Simulation summary

According to r2SCAN+rVV10, a (010) slab of Pt<sub>2</sub>GaAl in P2<sub>1</sub>, monoclinic has a surface energy of 1.65 J/m².
According to r2SCAN, YPt<sub>4</sub>ZnAl<sub>2</sub> in R-3m, rhombohedral has a shear modulus of 59.0 GPa, a Young's modulus of 156 GPa, a Poisson ratio of 0.32, a density of 12.2 g/cm³, a hydrostatic bulk modulus of 142 GPa and a universal anisotropy index of 0.28.
According to r2SCAN, Na<sub>6</sub>MnS<sub>4</sub> in P6<sub>3</sub>mc, hexagonal has a nearest neighbours (Mn–S) of 2.40 Å and a nearest neighbours (Na–S) of 2.73 Å.
At the r2SCAN with HSE06 band edges level, Li on Sr's site in Sr2ZnWO6 in P21/c (in the growth that favours it most) (remark: The perfect crystal gains by a distortion that a defect or a carrier set off in another calculation, so it is probably unstable at 0 K, and these numbers are for the undistorted form) shows a formation energy with Fermi level in mid gap of 1.13 eV.